DFT results

Calculations on a Pb2ZrTiO6 (100) [I4mm] [perovskite (110)]/Ag2ZnSnS4 (001) [I-42m] stack with r²SCAN+rVV10 yield a shortest distance across of 2.23 Å.
Calculations on the (10-11) surface plane of Ba4RhO6 in R-3c (terminated by half a layer of Ba over 2 O, from the bulk band edges) with DFT-HSE06 (remark: The ionisation energy lies outside the usual range, so it may be wrong) yield a surface electron affinity of 3.3 eV.
Calculations on Rb2Na4Co2O5 in P4_2/mnm with r²SCAN+U yield an electron effective mass of 0.66 electron masses.
Calculations on ScAl4Sb3P2 in P1 with GW (G0W0 from r²SCAN) yield a theoretical band gap of 1.9 eV.
Calculations on a neutral gold vacancy defect (Vac(Au)) in Ba2Pd4AuSn3 in P-4m2 (40-atom supercell, referenced to the pure elements) with r²SCAN+SOC yield a formation energy of 1.0 eV.
With HSE06 + spin-orbit coupling, we obtain for the junction between GaAs and Zn0.75Cd0.25Se on a (110) GaAs substrate (remark: this method failed a lab check: barrier for electrons) an electron barrier from the first layer into the second of -0.148 eV.
Calculations on Fe2In2S5 in P2/c with r²SCAN+rVV10 yield an exfoliation energy of 16.9 meV/Å² and an exfoliation energy without the dispersion term of 2.86 meV/Å².
With DFT-r2SCAN, we obtain for CeCu2NpO2S2 in P4mm an electron mass (in the ab plane) of 0.81 m_e.
With DFT-r2SCAN, we obtain for Ti2TaSn in Cmcm a density of 9.17 g/cm³, an energy above competing phases of -7 meV/atom, a cohesive energy of 5.41 eV/atom and a states at Fermi level of 0.86 per eV per atom.
Calculations on RhPdPt2 in R-3m with DFT-r2SCAN yield a resistivity times mean free path along worst axis of 8.85 ×10⁻¹⁶ Ω m² and a spin polarisation of current of -7 %.
With r²SCAN+rVV10, we obtain for La5Sb3Br in P6_3/mcm a resistivity times mean free path along worst axis of 55.4 ×10⁻¹⁶ Ω m².
Calculations on a sheet of ZrPt2Se5Te in Cm (1 layer) with r²SCAN+rVV10 (remark: doubtful) yield a surface electron affinity of 4.5 eV.
With HSE06 + spin-orbit coupling, we obtain for electrons in Ca4LuO(BO3)3 in Cm a Seebeck coefficient at 600 K (doping 1e+18 per cm³) of -514 μV/K, a Seebeck coefficient at 600 K (doping 1e+19 per cm³) of -318 μV/K, a Seebeck coefficient at 600 K (doping 1e+20 per cm³) of -141 μV/K and a Seebeck coefficient at 600 K (doping 1e+21 per cm³) of -39 μV/K.
With r²SCAN+rVV10 with HSE06 band edges, we obtain for a cadmium-on-zinc antisite defect (Cd(Zn)) in ordered Cd0.5Zn0.5Se in Cm (2a position (0.75, 0, 0.24), optimal growth conditions for forming this defect) a formation energy with Fermi level in mid gap of 0.05 eV.
With r²SCAN+U, we obtain for Bi2FeTiO6 in P1 a vibrational free energy (50 K) of 55 meV/atom, a vibrational free energy (100 K) of 52 meV/atom, a vibrational free energy (200 K) of 39 meV/atom, a vibrational free energy (298 K) of 18 meV/atom, a vibrational free energy (600 K) of -85 meV/atom and a vibrational free energy (1000 K) of -278 meV/atom.
With r²SCAN+U+rVV10, we obtain for Rb3NaCo2Cl8 in P-3m1 a hole mass (in the ab plane) of 19 m_e and a hole mass (along c) of 50 m_e.